First-principles data

[r2SCAN+rVV10] Sc₂VTe₄ (Cm): ⟨V_Bader⟩(Sc) = 11.7 Å3, ⟨V_Bader⟩(V) = 13.4 Å3, ⟨V_Bader⟩(Te) = 38.8 Å3
[r2SCAN meta-GGA] NiCrTiS₄ (Imma): centroid of the phonon DOS = 237 1/cm, Debye temperature from the mean phonon frequency = 456 K, largest frequency gap in the phonon band structure = 31 1/cm, zero-point vibrational energy = 44.2 meV/atom, c_v at 298 K = 0.539 J/g·K
[HSE06 hybrid DFT] LaCoGe₂Si (Fmm2): density of electronic states g(E) within roughly 0.4 eV on either side of the Fermi level = 0.270 states/eV per atom
[r2SCAN meta-GGA] InAl₂N₃ (Cc), at 600 K: a-axis lattice thermal conductivity = 24 W/(m K), lattice thermal conductivity along [010] = 21 W/(m K), κ_ph ∥ c = 26 W/(m K)
[r2SCAN meta-GGA] 3R-AgNiO₂, (0001) surface, top layer O, then Ni: work function = 7.59 eV
[r2SCAN meta-GGA] BaGa₂Se₄ (Cccm): computed energy band gap = 2.28 eV
[DFT-LDA] K2AsF5 (I4mm) (remark: doubtful): directional harmonic mean hole mass ⟨1/m_h*⟩⁻¹ = 5.214 m₀
[DFT (PBEsol)] InSbSiTe4, sheet (remark: doubtful): ionization potential (IP) = 4.49 eV